DFT-r2SCAN predicts that AgO₃V in R-3, #148 has a conventional cell volume (hexagonal axes) of 356.1 Å³ and a number of formula units Z of 6.

DFT-PBEsol gives CaGaHSn in P3m1, #156 a volume of the unit cell (4 atoms) of 78.38 Å³ and a volume per atom of 19.59 Å³.

DFT-r2SCAN gives SiTa in I4₁/amd, #141 a cell volume (Z = 4) of 122.6 Å³.

r2SCAN+rVV10 gives Cl₂InTl in Pmmn, #59 a volume of the unit cell of 220.8 Å³ and a number of formula units Z of 2.